Cd4ZnSTe4 (space group R3m) was studied in N12, where its cell volume V (hexagonal axes) equals 938.1 Å³, its number of atoms in the cell equals 30 and its volume per atom equals 31.27 Å³.

intermetallic Fe₂Pt₃Ni₃ (space group No. 99) was studied in EAM (force field), where its cell volume V (Z = 1) equals 97.66 Å³ and its volume per atom equals 12.21 Å³.

Within EAM (force field), intermetallic Ag₄Al₃ (space group No. 107) is found to have a unit-cell volume (Z = 2) of 234.8 Å³.

2H-aluminum phosphide was studied in SevenNet-l3i5 (machine-learned potential), where its volume of the conventional unit cell (Z = 2) equals 83.45 Å³ and its volume per atom equals 20.86 Å³.

Within r2SCAN+rVV10, Cs12S3I5 (space group P-62m) is found to have a unit cell volume of 1098 Å³ and a number of atoms in the cell of 20.

intermetallic Ca₂Pd₅Au₅ (space group No. 47) was studied in r2SCAN, where its volume of the unit cell equals 230.9 Å³ and its number of atoms in the cell equals 12.

Within PET-OMat-S (machine-learned potential), Mg₃La₃Cu₂AuZn₃ (space group No. 44) is found to have a unit cell volume of 522.4 Å³ and a number of atoms in the cell of 24.

Mg3CdHf4Ni6 (space group Pm) was studied in rVV10, where its volume of the conventional unit cell equals 237.6 Å³, its number of atoms in the cell equals 14 and its volume per atom equals 16.97 Å³.

Within r2SCAN, CaFe3ZnAl (space group P2/m) is found to have a unit cell volume (6 atoms) of 97.28 Å³.

the yttrium platinum germanide Y₄Pt₃Ge₄ (space group No. 12) was studied in r2SCAN, where its unit-cell volume (22 atoms) equals 435.6 Å³.

Within r2SCAN, Sr₂AgInAsPH₂ (space group No. 160) is found to have a unit cell volume (hexagonal axes, Z = 3) of 527.3 Å³.

ReCl3 (space group R-3m) was studied in optB88-vdW, where its unit-cell volume (hexagonal axes) equals 1845 Å³ and its number of formula units Z equals 18.

intermetallic Cr₃Mo (space group No. 225) was studied in PBE, where its unit-cell volume equals 202.5 Å³ and its number of formula units Z equals 4.

the calcium ruthenium silicide CaRuSi₂ (space group No. 123) was studied in PBEsol, where its unit cell volume equals 63.95 Å³ and its number of formula units Z equals 1.

Within r2SCAN+rVV10, the strontium zirconium oxide Sr₆ZrO₈ (space group No. 225) is found to have a unit cell volume (60 atoms) of 1033 Å³.

aluminum arsenide was studied in PBE, where its cell volume V (8 atoms) equals 188.7 Å³.

Within r2SCAN, Mn4IrAl (space group Amm2) is found to have a conventional cell volume (12 atoms) of 168.0 Å³.

SrBiS₂F (space group No. 129) was studied in PBE+D3(BJ), where its volume of the conventional unit cell (10 atoms) equals 225.3 Å³ and its volume per atom equals 22.53 Å³.

Within optB88-vdW, the hafnium ruthenium boride HfRu₂B₂ (space group No. 139) is found to have a unit cell volume of 121.6 Å³, a number of atoms in the cell of 10 and a volume per atom of 12.16 Å³.

Within SG4, the scandium zinc silicide Sc₂ZnSi₂ (space group No. 127) is found to have a cell volume V (10 atoms) of 167.9 Å³ and a volume per atom of 16.79 Å³.

La2NiP (space group Pnma) was studied in SevenNet-0 (machine-learned potential), where its unit cell volume (Z = 4) equals 382.4 Å³.

lead metastannate (space group No. 99) was studied in LDA, where its cell volume V equals 68.37 Å³ and its number of atoms in the cell equals 5.

the zirconium copper germanide Zr₃Cu₄Ge₂ (space group No. 189) was studied in PET-MAD-S 1.6 (machine-learned potential), where its unit-cell volume equals 141.9 Å³, its number of atoms in the cell equals 9 and its volume per atom equals 15.77 Å³.

Y2NbSiN5 (space group P4/nmm) was studied in HSE06, where its unit cell volume (Z = 2) equals 236.0 Å³.

Within PBEsol, the tantalum tungsten molybdenum phosphide TaWMoP₃ (space group No. 156) is found to have a unit cell volume (6 atoms) of 87.69 Å³.

Within PET-OMat-S (machine-learned potential), Al₄CN₂S (space group No. 121) is found to have a conventional cell volume (16 atoms) of 205.8 Å³.

intermetallic Sr₆NiGaSn (space group No. 71) was studied in PBE, where its cell volume (36 atoms) equals 1308 Å³ and its volume per atom equals 36.32 Å³.

Al₄PAs₃ (space group No. 25) was studied in AM05, where its conventional cell volume equals 178.8 Å³ and its number of formula units Z equals 1.

Within r2SCAN, Cu2BiGaO4 (space group P-3m1) is found to have a unit cell volume (8 atoms) of 110.1 Å³.

Within r2SCAN+U, SrMnO2I (space group Cmcm) is found to have a unit cell volume of 431.2 Å³ and a number of atoms in the cell of 20.

Within HSE06, the hafnium vanadium nitride Hf₃VN₄ (space group No. 47) is found to have a volume of the unit cell (8 atoms) of 89.47 Å³.

Within HSE06, Co2SiO4 (space group Fd-3m) is found to have a unit cell volume of 539.3 Å³, a number of atoms in the cell of 56 and a volume per atom of 9.630 Å³.